When tetragonal ThCr₂Si₂C (P4/mmm) is calculated with DFT (r2SCAN) (remark: the magnetic order is undecided), the magnetic moment is 0.00 μB/formula unit.
When tetragonal Mn₄Fe₄Ni (I4/mmm) is calculated with DFT (PBEsol) (remark: another spin order may be lower), the magnetic moment is 10.94 μB/formula unit.
We ran AM05 on orthorhombic La₂TiAl₃O₉ (Cmmm) (remark: another spin order may be lower) and found that its magnetic moment is 1.00 μB/formula unit.
When tetragonal Cs₂Pt₄Ge₃Si (P4̄m2) is calculated with DFT (r2SCAN), the magnetic moment is 0.00 μB/formula unit.
When B20 MnSi (P213) is calculated with DFT (r2SCAN), the magnetic moment is 2.03 μB/formula unit.
When tetragonal LiPdAg₃ (I4mm) is calculated with r2SCAN+rVV10, the magnetic moment is 0.00 μB/formula unit.
We ran r2SCAN+rVV10 on tetragonal PrBi₂O₄Br (P4/mmm) (remark: 4f moments left out) and found that its magnetic moment is 0.00 μB/formula unit.
We ran r2SCAN+rVV10 on monoclinic La₂O(CN₂)₂ (C2/c) and found that its magnetic moment is 0.00 μB/formula unit.
We ran DFT (r2SCAN) on rhombohedral thorium nitride fluoride (R3̄m) and found that its magnetic moment is 0.00 μB/formula unit.
When rhombohedral ScHf₂Ni₉ (R3̄m) is calculated with DFT (PBEsol), the magnetic moment is 0.00 μB/formula unit.
We ran HSEsol on rhombohedral Li₂Zr₂IrPtAlSn (R3m) and found that its magnetic moment is 0.00 μB/formula unit.
We ran DFT (r2SCAN) on orthorhombic RuCo₄Ag₃ (Pmmm) (remark: another spin order may be lower) and found that its magnetic moment is 9.51 μB/formula unit.